Computed values

compound & space group & functional & density [g/cm³] & energy above competing phases [meV/atom] & cohesive energy [eV/atom] \\
\hline
Y3SbO7 & Cmcm & DFT (r2SCAN) & 5.72 & -53 & 6.41 \\